Computed values

Zr4CAs2N (P-3m1, trigonal) by r²SCAN -> elastic constant (C11) 283 GPa, elastic constant (C12) 99.8 GPa, elastic constant (C13) 119 GPa, elastic constant (C33) 331 GPa, elastic constant (C44) 144 GPa, elastic constant (C14) -0.7 GPa
CdZnSi2P4 (I-4), Fe on Zn's site by r²SCAN with HSE06 band edges -> zero phonon line (hole capture at charge -1) 1.46 eV, relaxation energy (hole capture at charge -1) 0.14 eV, mean phonon energy (hole capture at charge -1) 34 meV, lower bound on the Huang Rhys factor (hole capture at charge -1) 4.1, classical barrier to nonradiative capture (hole capture at charge -1) 3.04 eV, emission peak if radiative (hole capture at charge -1) 1.31 eV
MoSi2/AlGaSb2(110) by r²SCAN -> interface energy 1.60 J/m²
Bi2V3(PO4)6 (P1, triclinic) by r²SCAN+U shifted to the HSE06 gap -> refractive index at 589 nm (at 15° from a) 1.97, refractive index at 589 nm (at 42° from b) 2.02, refractive index at 589 nm (at 18° from c) 2.18
GdMnB4 (Pbam, orthorhombic) by r²SCAN -> log moment slope with log volume 0.62, hydrostatic bulk modulus 188 GPa
BiSc3S6 (P2_1/m, monoclinic) by HSE06 with spin–orbit coupling -> undoped Seebeck coefficient (second, 900 K) 894 μV/K, undoped Seebeck coefficient (third, 900 K) 900 μV/K
Rh2MoGa (P4/mmm, tetragonal) by r²SCAN -> elastic constant (C11) 458 GPa, elastic constant (C12) 112 GPa, elastic constant (C13) 196 GPa, elastic constant (C33) 345 GPa, elastic constant (C44) 151 GPa, elastic constant (C66) 101 GPa
Cs2NaCoO4 (P2_1/m, monoclinic) by r²SCAN+U shifted to the HSE06 gap -> onset of direct absorption at 1 per μm 2.96 eV, calculated onset above band gap 0.04 eV, onset of direct absorption at 10 per μm 3.06 eV, direct absorption at 589 nm 0.00 per μm, efficiency of an ideal solar cell 0.5 μm thick by direct absorption 4.8 %
PbTi3O7 (P21/m), Ta substituting for Ti (site 3 of 3), 1 in 12 by HSE -> calculated widest gap near the Fermi level 3.258 eV, calculated gap between filled and empty levels 0.000 eV
orthorhombic Ba2HoCu3O7 by r²SCAN -> net moment without 4f moments 0.00 μB per formula unit
Li3CrF6 (Pna2_1, orthorhombic) by r²SCAN+U -> field gradient Vzz (Cr) 1.22 ×10²¹ V/m², field gradient's asymmetry (Cr) 0.30, quadrupole coupling size (Cr) 4.44 MHz, highest NQR line (Cr) 2.25 MHz
CsKScInCl6 (R3, rhombohedral) by optB88-vdW -> calculated band gap 2.7 eV
Pt3Ag2 (P-3m1) by r²SCAN -> mean Bader charge (Pt) -0.15 e, mean Bader charge (Ag) 0.23 e
Sc3Pt2Au (P4/mmm, tetragonal) by r²SCAN -> wavelength (dip in reflectance) 450 nm, reflectance (dip in reflectance) 16 %
Pt4ZnAl3 (I4/mmm) by r²SCAN -> formation energy -0.9 eV/atom
Rb2YScSe4 (P2/m, monoclinic), Zr substitutional on Sc, 1/4 substitution by sX-LDA -> calculated widest gap near the Fermi level 1.615 eV, calculated gap between filled and empty levels 0.273 eV, net spin moment of the cell 1 μB, largest spin moment on one atom 0.555 μB